{"formula": "tetragonal MoCuAl₂", "sg": "P4/mmm, #123", "xc": "GGA-PBEsol", "volume of the conventional unit cell [Å³]": 55.17, "number of atoms in the cell": 4, "volume per atom [Å³]": 13.79}
{"formula": "triclinic ordered Mg₀.₇₅Zn₀.₂₅Cl₂", "sg": "P1, #1", "xc": "GGA-PBEsol", "conventional cell volume (12 atoms) [Å³]": 334.0}
{"formula": "cubic ordered Sr₀.₅Ca₀.₅ZrO₃", "sg": "Fm3̄m, #225", "xc": "GGA-PBEsol", "cell volume V (40 atoms) [Å³]": 557.1, "volume per atom [Å³]": 13.93}
{"formula": "monoclinic ordered In₀.₈Ga₀.₂P₀.₂Sb₀.₈", "sg": "Cm, #8", "xc": "r²SCAN", "unit cell volume (20 atoms) [Å³]": 636.8}
{"formula": "trigonal ordered MoSe₀.₅Te₁.₅", "sg": "P3m1, #156", "xc": "rev-vdW-DF2", "unit cell volume [Å³]": 144.3, "number of atoms in the cell": 6}
{"formula": "monoclinic CuAuBi₂Te₆", "sg": "Cm, #8", "xc": "PET-OMAD-S+D3(BJ) (machine-learned potential)", "cell volume V (Z = 2) [Å³]": 622.4, "volume per atom [Å³]": 31.12}
{"formula": "pseudobrookite Fe₂TiO₅", "xc": "rigid-ion Morse (force field)", "unit-cell volume (Z = 4) [Å³]": 353.6}
{"formula": "α-Mg3Bi2", "sg": "P-3m1", "xc": "vdW-DF3-opt2", "unit cell volume (5 atoms) [Å³]": 140.2, "volume per atom [Å³]": 28.04}
{"formula": "hexagonal Zr₆CuGe₂", "sg": "P6̄2m, #189", "xc": "r²SCAN", "unit cell volume (9 atoms) [Å³]": 179.8, "volume per atom [Å³]": 19.98}
{"formula": "hexagonal YPd₂Al", "sg": "P6₃/mmc, #194", "xc": "OFR2", "volume of the conventional unit cell [Å³]": 146.8, "number of atoms in the cell": 8}
{"formula": "rhombohedral LuTeF", "sg": "R3̄m, #166", "xc": "GGA-PBEsol", "unit cell volume (hexagonal axes, 18 atoms) [Å³]": 404.5}
{"formula": "hexagonal Li₂O₂", "xc": "r²SCAN", "unit-cell volume [Å³]": 63.84, "number of atoms in the cell": 8}
{"formula": "trigonal Ta₂HfGe₃C₆", "sg": "P3m1, #156", "xc": "r²SCAN", "unit cell volume (12 atoms) [Å³]": 160.9}
{"formula": "NiBi", "sg": "Ibam", "xc": "r²SCAN+rVV10", "unit-cell volume (32 atoms) [Å³]": 705.9, "volume per atom [Å³]": 22.06}
{"formula": "trigonal Ba₃Sr₂V₄O₁₅", "sg": "P3̄m1, #164", "xc": "PBE+U", "cell volume V [Å³]": 314.2, "number of formula units Z": 1}
{"formula": "rhombohedral Rb₃VSeTe₃", "sg": "R3m, #160", "xc": "DFT-LDA", "volume of the conventional unit cell (hexagonal axes, 24 atoms) [Å³]": 865.7}
{"formula": "tetragonal BaW₂O₄", "sg": "I4₁/amd, #141", "xc": "GGA-PBEsol", "cell volume (Z = 4) [Å³]": 351.6}
{"formula": "orthorhombic SnO", "sg": "Cmce, #64", "xc": "optB86b-vdW", "cell volume (Z = 8) [Å³]": 285.0}
{"formula": "monoclinic W₇MoTe₁₆", "sg": "Pm, #6", "xc": "HSE", "conventional cell volume [Å³]": 687.6, "number of formula units Z": 1}
{"formula": "Cu2MoTe4", "sg": "P-42m", "xc": "r²SCAN+rVV10", "conventional cell volume (Z = 1) [Å³]": 197.5, "volume per atom [Å³]": 28.22}
{"formula": "orthorhombic ordered In₀.₅Ga₀.₅Sb₀.₇₅P₀.₂₅", "sg": "Fmm2, #42", "xc": "PET-MAD-S 1.6 (machine-learned potential)", "unit cell volume [Å³]": 939.6, "number of atoms in the cell": 32}
{"formula": "Cu2CdSiTe2Se2", "sg": "Fmm2", "xc": "r²SCAN", "cell volume V [Å³]": 804.2, "number of formula units Z": 4}
{"formula": "cubic LiInSeS", "sg": "F4̄3m, #216", "xc": "r²SCAN+rVV10", "unit cell volume [Å³]": 1270, "number of formula units Z": 16}
{"formula": "Rh3Cd", "sg": "P63/mmc", "xc": "r²SCAN+SOC", "unit-cell volume [Å³]": 119.9, "number of formula units Z": 2, "volume per atom [Å³]": 14.99}
{"formula": "tetragonal Ga₂AlP₂As", "sg": "I4/mmm, #139", "xc": "BEEF-vdW", "volume of the conventional unit cell (12 atoms) [Å³]": 213.9}
{"formula": "Heusler Co₂FeGe", "xc": "r²SCAN0", "volume of the unit cell [Å³]": 184.8, "number of atoms in the cell": 16}
{"formula": "cubic ZrNF", "sg": "P4̄3m, #215", "xc": "revPBE", "cell volume [Å³]": 149.6, "number of formula units Z": 4}
{"formula": "MgZnBe2Te4", "sg": "I-4", "xc": "r²SCAN", "cell volume V [Å³]": 425.9, "number of formula units Z": 2}
{"formula": "orthorhombic HgMg₃Te₄", "sg": "Pmm2, #25", "xc": "r²SCAN", "unit-cell volume [Å³]": 273.6, "number of formula units Z": 1, "volume per atom [Å³]": 34.20}
{"formula": "tetragonal BeGeN₂", "sg": "P4₁2₁2, #92", "xc": "r²SCAN", "unit-cell volume [Å³]": 154.2, "number of formula units Z": 4}
{"formula": "hexagonal AuCl", "sg": "P6₃mc, #186", "xc": "r²SCAN", "volume of the conventional unit cell [Å³]": 91.09, "number of atoms in the cell": 4}
{"formula": "Mo2C", "sg": "Pbcn", "xc": "PET-OMAD-S (machine-learned potential)", "unit cell volume [Å³]": 146.4, "number of atoms in the cell": 12, "volume per atom [Å³]": 12.20}